{"compound": "SrGaO", "space_group": "No. 11", "method": "r2SCAN meta-GGA", "unit cell volume (Z = 6) [Å³]": 317.5}
{"compound": "Cs2BaHf2O6", "space_group": "No. 139", "method": "r2SCAN meta-GGA", "unit cell volume (Z = 2) [Å³]": 417.1, "volume per atom [Å³]": 18.96}